- CaIn5 (Immm): r²SCAN main component Vzz of the EFG tensor at Ca -0.77 ×10²¹ V/m², Ca-site field-gradient asymmetry parameter 0.84, magnitude of CQ(Ca) 0.764 MHz, highest pure quadrupole resonance frequency of calcium 0.151 MHz
- SrGeN2 (I-42d): r²SCAN main component Vzz of the EFG tensor at Sr 8.76 ×10²¹ V/m², Sr-site field-gradient asymmetry parameter 0.00, magnitude of CQ(Sr) 64.6 MHz, highest pure quadrupole resonance frequency of strontium 10.8 MHz, main component Vzz of the EFG tensor at Ge 4.67 ×10²¹ V/m², Ge-site field-gradient asymmetry parameter 0.00
- ScHf3Ge4 (Pm): r²SCAN main component Vzz of the EFG tensor at Sc 0.80 ×10²¹ V/m², Sc-site field-gradient asymmetry parameter 0.32, magnitude of CQ(Sc) 4.28 MHz, highest pure quadrupole resonance frequency of scandium 0.907 MHz
- Hf5Co2Au (I4/mcm): r²SCAN main component Vzz of the EFG tensor at Co 3.26 ×10²¹ V/m², Co-site field-gradient asymmetry parameter 0.81, magnitude of CQ(Co) 33.1 MHz, highest pure quadrupole resonance frequency of cobalt 6.59 MHz
- Ba7In(BO3)6 (R-3): r²SCAN main component Vzz of the EFG tensor at In 3.53 ×10²¹ V/m², In-site field-gradient asymmetry parameter 0.00, magnitude of CQ(In) 66.0 MHz, highest pure quadrupole resonance frequency of indium 11.0 MHz, main component Vzz of the EFG tensor at B 2.61 ×10²¹ V/m², B-site field-gradient asymmetry parameter 0.18
- La2C2S (C2/c): r²SCAN main component Vzz of the EFG tensor at La 10.6 ×10²¹ V/m², La-site field-gradient asymmetry parameter 0.73, magnitude of CQ(La) 52.7 MHz, highest pure quadrupole resonance frequency of lanthanum 10.6 MHz, main component Vzz of the EFG tensor at C -5.17 ×10²¹ V/m², C-site field-gradient asymmetry parameter 0.44
- KCaHgCl5 (C2/c): r2SCAN+rVV10 main component Vzz of the EFG tensor at K 1.84 ×10²¹ V/m², K-site field-gradient asymmetry parameter 0.22, magnitude of CQ(K) 2.68 MHz, highest pure quadrupole resonance frequency of potassium 1.35 MHz, main component Vzz of the EFG tensor at Ca -2.37 ×10²¹ V/m², Ca-site field-gradient asymmetry parameter 0.14
- CaFeZnP (P4/nmm): r²SCAN main component Vzz of the EFG tensor at Zn 1.92 ×10²¹ V/m², Zn-site field-gradient asymmetry parameter 0.78, magnitude of CQ(Zn) 5.65 MHz, highest pure quadrupole resonance frequency of zinc 1.55 MHz, main component Vzz of the EFG tensor at P 1.09 ×10²¹ V/m², P-site field-gradient asymmetry parameter 0.07